Computed values

ZnAlSbTe (R3m), temperature: 300 / PBEsol / κ_L in the highest-conductivity direction (BTE, PBEsol, 300 K) 14.20 W/m·K / directionally averaged isotopically pure lattice thermal conductivity κ_lat at room temperature from the Boltzmann transport equation with the PBEsol functional 14.33 W/m·K / 4ph share of the total scattering rate of heat-carrying phonons in a PBEsol phonon BTE calculation at room temperature 17.1 % / mean free path at which the normalised cumulative κ_ph reaches 0.5 at room temperature in PBEsol BTE calculations 118.3 nm / a-axis lattice thermal conductivity at room temperature (BTE, PBEsol) 14.20 W/m·K / b-axis lattice thermal conductivity κ_lat at room temperature (PBEsol, phonon BTE) 14.20 W/m·K
BaIn2Sb4 (Pnma), temperature: 300 / PBEsol / κ_L in the highest-conductivity direction (BTE, PBEsol, 300 K) 1.32 W/m·K / directionally averaged isotopically pure lattice thermal conductivity κ_lat at room temperature from the Boltzmann transport equation with the PBEsol functional 0.90 W/m·K / 4ph share of the total scattering rate of heat-carrying phonons in a PBEsol phonon BTE calculation at room temperature 9.2 % / mean free path at which the normalised cumulative κ_ph reaches 0.5 at room temperature in PBEsol BTE calculations 25.7 nm / a-axis lattice thermal conductivity at room temperature (BTE, PBEsol) 0.77 W/m·K / b-axis lattice thermal conductivity κ_lat at room temperature (PBEsol, phonon BTE) 1.32 W/m·K; vs experimental value: thermal conductivity 1.7 W/(m K) (298 K, total, ingot sample, p-type)